Crystal; Symmetry; Theory; Remark; Result
CdZn2Te3; I-4m2; bond-order (force field); -; "conventional cell volume 353.6 Å³; number of formula units Z 2"
wurtzite BeO; -; WC; -; "conventional cell volume 27.72 Å³; number of atoms in the cell 4"
Fe4STe3; Pmm2; BLYP; doubtful: it relaxed to a cell whose proportions differ from the given one's by over 8%; conventional cell volume (8 atoms) 199.3 Å³
BaIr4In6; I-42m; DFT (PBEsol); -; "conventional cell volume 485.6 Å³; number of atoms in the cell 22; volume per atom 22.07 Å³"
Ge3SnI8; P3m1; optB88-vdW; -; conventional cell volume (12 atoms) 453.6 Å³
Ge6SSeTe4; P3m1; DFT-LDA; -; "conventional cell volume (12 atoms) 287.1 Å³; volume per atom 23.92 Å³"
GaAlSb2; P-4m2; PET-OMat-S (machine-learned potential); -; "conventional cell volume 120.6 Å³; number of atoms in the cell 4; volume per atom 30.14 Å³"
MgNi2B2; I4/mmm; HSE12s; -; "conventional cell volume (10 atoms) 96.79 Å³; volume per atom 9.679 Å³"
CoTcCl6; P2/m; r²SCAN+U+rVV10; -; conventional cell volume (Z = 2) 370.7 Å³
Dy2PdGeO6; Imma; r2SCAN meta-GGA; -; "conventional cell volume 494.8 Å³; number of formula units Z 4"
WFe2Ni; P4/mmm; r2SCAN meta-GGA; -; conventional cell volume (Z = 1) 47.93 Å³
Rh3Li2; R-3m; r2SCAN meta-GGA; -; "conventional cell volume (hexagonal axes, 15 atoms) 213.5 Å³; volume per atom 14.23 Å³"